{"formula": "Hg₂SiTe₄", "sg": "I4̄", "xc": "DFT-r2SCAN", "cell volume [Å³]": 462.4, "number of formula units Z": 2}
{"formula": "W₄Si₈N₁₆F", "sg": "P6₃mc", "xc": "DFT-r2SCAN", "cell volume [Å³]": 683.8, "number of atoms in the cell": 58}
{"formula": "PbAgF₆", "sg": "P1̄", "xc": "DFT-HSE06", "cell volume (Z = 1) [Å³]": 138.6}
{"formula": "Ni4Pd5Ag", "sg": "P4/mmm", "xc": "DFT-r2SCAN", "cell volume (10 atoms) [Å³]": 135.3}